Calculated properties

When Ta10ZrV (C2/m) is calculated with PET-OMat-S (machine-learned potential), the unit cell volume is 437.4 Å³ and the number of atoms in the cell is 24.
When gallium nitride (P4_2/mnm) is calculated with GFN1-xTB (tight binding), the unit cell volume is 108.9 Å³ and the number of atoms in the cell is 8.
We ran HSE06 on HfTiGeSi3 (C2) and found that its unit cell volume is 185.0 Å³, its number of formula units Z is 2 and its volume per atom is 15.41 Å³.
When Ra3Y2O5Cl2 (I4/mmm) is calculated with r²SCAN, the unit cell volume (24 atoms) is 509.3 Å³.
We ran GGA-PBEsol on silver indium sulfide (P3m1) and found that its unit cell volume is 84.09 Å³ and its number of atoms in the cell is 4.
We ran r²SCAN on CuAu-ordered AlGaAs2 (P-4m2) and found that its unit cell volume (4 atoms) is 91.69 Å³.
When YBCO (Ba2YCu3O7) is calculated with GGA-PBEsol, the unit cell volume is 168.0 Å³ and the number of atoms in the cell is 13.
We ran optB86b-vdW on cotunnite-type lead bromide and found that its unit cell volume is 364.4 Å³ and its number of atoms in the cell is 12.